Computed values

crystal  symmetry  functional  proportion of κ_lat carried by interband phonon tunnelling at room temperature in HSE06 [%]  mean relative phonon linewidth at room temperature (HSE06) [%]
Cu5ZnO8  I-4m2  Boltzmann equation in the hybrid HSE06  4.00  1.5